gold chromium oxide (AuCr₃O₈) [C2/m, monoclinic] / r2SCAN+U / occupation n_5d per Au atom 9.4 / occupied Au 5d band centre relative to the VBM -1.63 eV / occupation n_3d per Cr atom 3.9 / occupied Cr 3d band centre relative to the VBM -4.24 eV / occupation n_2p per O atom 4.7 / occupied O 2p band centre relative to the VBM -3.74 eV